## SnHgAg<sub>2</sub>Te<sub>2</sub>S<sub>2</sub> (C2, #5)
r²SCAN+rVV10 results
energy offset between the first and second valence bands: 0.03 eV

## LiSH (Ama2, #40)
r²SCAN results
energy offset between the first and second valence bands: 0.53 eV

## CuRaSF (P4/nmm, #129)
r²SCAN results
energy offset between the first and second valence bands: 0.00 eV

## Fr2TlSbI6 (Fm-3m)
r²SCAN+rVV10 results
energy offset between the first and second valence bands: 1.56 eV

## HoLiFr<sub>2</sub>Br<sub>6</sub> (Fm-3m, #225)
r²SCAN+rVV10 results
energy offset between the first and second valence bands: 0.00 eV

## NaIO2F2 (Cmcm)
r²SCAN results
energy offset between the first and second valence bands: 0.00 eV

## Rb4US5 (I4)
r²SCAN+rVV10 results
energy offset between the first and second valence bands: 0.45 eV

## YSF (P6<sub>3</sub>/mmc, #194)
r²SCAN results
energy offset between the first and second valence bands: 0.00 eV

## CuGeON (Pmc21)
r²SCAN results
energy offset between the first and second valence bands: 0.85 eV

## YRb<sub>3</sub>F<sub>6</sub> (Fm-3m, #225)
r²SCAN results
energy offset between the first and second valence bands: 0.00 eV

## Cu<sub>3</sub>Li<sub>2</sub>SbO<sub>8</sub> (R-3, #148)
r²SCAN results
energy offset between the first and second valence bands: 0.01 eV

## Ca3(SeO4)(TeO3)2 (P21)
r²SCAN results
energy offset between the first and second valence bands: 0.16 eV

## InSbO<sub>4</sub> (Cmmm, #65)
r²SCAN results
energy offset between the first and second valence bands: 0.42 eV

## Ag2Cd3Cl8 (C2/m)
r²SCAN+rVV10 results
energy offset between the first and second valence bands: 0.00 eV

## C<sub>11</sub>H<sub>12</sub>O<sub>3</sub> (P2<sub>1</sub>, #4)
r²SCAN+rVV10 results
energy offset between the first and second valence bands: 0.00 eV

## SnGa<sub>2</sub>Ba<sub>3</sub>O<sub>8</sub> (P-3m1, #164)
r²SCAN results
energy offset between the first and second valence bands: 0.00 eV